| Compound | Space group | Method | Result |
|---|---|---|---|
| Sr₂NiN₂ | No. 139 | r2SCAN meta-GGA | conventional cell volume (Z = 2) 181.5 Å³ |
| MgMnB | No. 180 | DFT (PBE) | unit cell volume (Z = 6) 216.0 Å³ |
| CaBe2As2 | P-3m1 | PET-MAD-S 1.6 (machine-learned potential) | conventional cell volume 88.37 Å³; number of formula units Z 1 |
| Mn | No. 229 | MEAM (force field) | cell volume V (2 atoms) 24.94 Å³; volume per atom 12.47 Å³ |
| CoNi3Si8 | Cmmm | SOGGA | unit cell volume (24 atoms) 303.9 Å³; volume per atom 12.66 Å³ |
| columbite-type ZnV₂O₆ | - | r2SCAN+rVV10 | volume of the conventional unit cell (36 atoms) 357.1 Å³ |
| HfZrMoTe₆ | No. 156 | r2SCAN+rVV10 | unit cell volume (9 atoms) 258.5 Å³; volume per atom 28.72 Å³ |
| La₄B₂N₅ | No. 12 | DFT (PBE) | unit cell volume (22 atoms) 334.8 Å³; volume per atom 15.22 Å³ |